With r²SCAN+rVV10, we obtain for ZnGa2GeN4 (I-42m) a net magnetic moment per f.u. of 0.00 μ_B.

Calculations on trigonal TiZr2MoN4 (P3m1) with vdW-DF-cx yield a total magnetic moment of 0.15 μB/formula unit.

With BLYP, we obtain for tetragonal Fe2CoPd (P4/mmm) (remark: another spin order may be lower) a magnetic moment of 7.68 μB per formula unit.

Calculations on orthorhombic NiFe (Imma) with GGA-PBEsol (remark: another spin order may be lower) yield a total magnetic moment of 3.21 μB/formula unit.

Calculations on orthorhombic Ti2CrN3 (Immm) with HSEsol yield a net magnetic moment of 1.93 μB per formula unit.

With r²SCAN, we obtain for triclinic BaSr2MoSe6 (P-1) a magnetic moment of 0.00 μB/formula unit.

Calculations on K2OsF5Br (I4mm) with RPBE (remark: another spin order may be lower) yield a magnetic moment per formula unit of 2.00 μB.

Calculations on monoclinic TiVS3Se (Pm) with rVV10 (remark: another spin order may be lower) yield a net magnetic moment of 1.04 μB per formula unit.

Calculations on hexagonal PbHf3N2 (P63/mmc) with r²SCAN yield a net moment per formula unit of 0.00 μB.

Calculations on orthorhombic MnFe6Pt (Cmmm) with PW91 (remark: another spin order may be lower) yield a net magnetic moment per f.u. of 18.08 μ_B.

With LDA, we obtain for trigonal ReFeCo (P3m1) (remark: another spin order may be lower) a total magnetic moment per formula unit of 2.17 μB.

Calculations on Ti2Ni3Bi3 (P21/m) with r²SCAN+rVV10 yield a magnetic moment per formula unit of 0.00 μB.